First-principles data

* Bi2ClEuO4 (space group P4/mmm): r2SCAN+rVV10 theoretical density 8.29 g cm⁻³, decomposition energy (negative if stable) -90 meV/atom, E_coh 4.62 eV atom⁻¹
* O6SbThTl (space group P312): r2SCAN+rVV10 theoretical density 8.43 g cm⁻³, decomposition energy (negative if stable) 87 meV/atom, E_coh 5.39 eV atom⁻¹
* Bi2CaSn (space group P4/mmm): DFT-r2SCAN theoretical density 8.11 g cm⁻³, decomposition energy (negative if stable) 102 meV/atom, E_coh 2.84 eV atom⁻¹, density of states at the Fermi level 0.49 per eV per atom
* Cu2S (space group P43212): DFT-r2SCAN theoretical density 6.05 g cm⁻³, decomposition energy (negative if stable) 25 meV/atom, E_coh 3.78 eV atom⁻¹ [experimental value: density = 5.93 g/cm³ (tetragonal, quenched high-pressure form, specific gravity); Cu2S (phase not stated): cohesive energy = 3.55 eV per atom (heats of formation)]
* rubidium hexafluoroantimonate (RbSbF6) (space group R-3): DFT-r2SCAN theoretical density 4.14 g cm⁻³, decomposition energy (negative if stable) -272 meV/atom, E_coh 3.86 eV atom⁻¹
* manganese selenide (MnSe) (space group P-3m1): r2SCAN+rVV10 theoretical density 4.59 g cm⁻³, E_coh 3.95 eV atom⁻¹ [experimental value: MnSe (Fm-3m): density = 5.55 g/cm³ (288 K); MnSe (α, Fm-3m): cohesive energy = 697.5 kJ/mol (298 K, mass spectrometry)]
* BeOs2V (space group Fm-3m): DFT-r2SCAN theoretical density 14.74 g cm⁻³, E_coh 6.49 eV atom⁻¹, density of states at the Fermi level 0.49 per eV per atom
* CaNiSi (space group Pnma): DFT-r2SCAN theoretical density 4.14 g cm⁻³, decomposition energy (negative if stable) 84 meV/atom, E_coh 4.31 eV atom⁻¹, density of states at the Fermi level 0.58 per eV per atom
* CaGa2Ir3 (space group P6/mmm): DFT-r2SCAN theoretical density 12.16 g cm⁻³, E_coh 5.41 eV atom⁻¹, density of states at the Fermi level 0.60 per eV per atom
* INO3 (space group Pnma): r2SCAN+rVV10 theoretical density 3.64 g cm⁻³, decomposition energy (negative if stable) 73 meV/atom, E_coh 3.13 eV atom⁻¹
* BF5V (space group I-4): r2SCAN+U theoretical density 3.20 g cm⁻³
* Ca3Hg2 (space group P4/mbm): DFT-r2SCAN theoretical density 5.74 g cm⁻³, decomposition energy (negative if stable) -1 meV/atom, E_coh 1.95 eV atom⁻¹, density of states at the Fermi level 0.72 per eV per atom
* BeCaGePt3 (space group P-6m2): DFT-r2SCAN theoretical density 11.78 g cm⁻³, E_coh 5.31 eV atom⁻¹, density of states at the Fermi level 0.21 per eV per atom
* KNa4P2Rb (space group P4/mmm): DFT-r2SCAN theoretical density 2.43 g cm⁻³, decomposition energy (negative if stable) 42 meV/atom, E_coh 1.98 eV atom⁻¹
* Ba2BiO6Sc (space group Fm-3m): r2SCAN+rVV10 theoretical density 7.11 g cm⁻³, decomposition energy (negative if stable) -113 meV/atom, E_coh 5.59 eV atom⁻¹
* EuLiSb (space group P63/mmc): r2SCAN+rVV10 theoretical density 6.00 g cm⁻³, decomposition energy (negative if stable) 14 meV/atom, E_coh 3.37 eV atom⁻¹, density of states at the Fermi level 0.18 per eV per atom
* CsAgICl (space group Cmc21): DFT-r2SCAN theoretical density 4.64 g cm⁻³, decomposition energy (negative if stable) 36 meV/atom, E_coh 2.77 eV atom⁻¹
* Bi2ZnTiO6 (space group P1): r2SCAN+rVV10 theoretical density 7.77 g cm⁻³, E_coh 4.87 eV atom⁻¹
* BaMo3Te3 (space group P63/m): DFT-r2SCAN theoretical density 7.22 g cm⁻³, decomposition energy (negative if stable) 70 meV/atom, E_coh 4.40 eV atom⁻¹
* CMn2Tc (space group Pnma): DFT-r2SCAN theoretical density 8.18 g cm⁻³, decomposition energy (negative if stable) 86 meV/atom, E_coh 5.08 eV atom⁻¹, density of states at the Fermi level 0.44 per eV per atom
* BPd6Tl2 (space group P4/mmm): DFT-r2SCAN theoretical density 12.36 g cm⁻³, decomposition energy (negative if stable) 54 meV/atom, E_coh 4.14 eV atom⁻¹, density of states at the Fermi level 0.37 per eV per atom
* AlSiSr (space group P-6m2): DFT-r2SCAN theoretical density 3.18 g cm⁻³, decomposition energy (negative if stable) -35 meV/atom, E_coh 3.82 eV atom⁻¹, density of states at the Fermi level 0.38 per eV per atom
* CsCl-type cesium auride: DFT-PBE theoretical density 6.55 g cm⁻³, E_coh 2.20 eV atom⁻¹ [experimental value: density = 7.065 g/cm³ (CsCl type)]
* Mn3O4 (space group I-42m): r2SCAN+U theoretical density 4.08 g cm⁻³ [experimental value: Mn3O4 (hausmannite, I41/amd): density = 4.86 g/cm³]
* CrF6KPd (space group R3): r2SCAN+U theoretical density 3.86 g cm⁻³, decomposition energy (negative if stable) 32 meV/atom
* SrMgBe2H8 (space group P-3): r2SCAN+rVV10 theoretical density 1.92 g cm⁻³, decomposition energy (negative if stable) 4 meV/atom, E_coh 2.88 eV atom⁻¹
* alpha-Bi2O3 (space group P21/c): r2SCAN+rVV10 theoretical density 9.52 g cm⁻³, E_coh 4.07 eV atom⁻¹ [experimental value: density = 9.2 g/cm³ (α, directly measured density), cohesive energy = 1735.6 kJ/mol, or 3.5977 eV per atom (298 K, enthalpy of atomisation at 298.15 K)]
* Cl6LiRb2Sc (space group Fm-3m): DFT-r2SCAN theoretical density 2.81 g cm⁻³, decomposition energy (negative if stable) -13 meV/atom, E_coh 3.85 eV atom⁻¹
* Cs3FeO4 (space group Cmm2): r2SCAN+U theoretical density 2.33 g cm⁻³, decomposition energy (negative if stable) 117 meV/atom
* BaCo2O5Y (space group P4mm): r2SCAN+U theoretical density 6.17 g cm⁻³, decomposition energy (negative if stable) 21 meV/atom, density of states at the Fermi level 0.09 per eV per atom
* NiTl2Y (space group Cmcm): DFT-r2SCAN theoretical density 10.75 g cm⁻³, E_coh 3.47 eV atom⁻¹, density of states at the Fermi level 0.43 per eV per atom
* radium chloride (RaCl2) (space group Fm-3m), no spin: rev-vdW-DF2 theoretical density 4.72 g cm⁻³ [experimental value: RaCl2 (phase not stated): density = 4.91 g/cm³ (monoclinic)]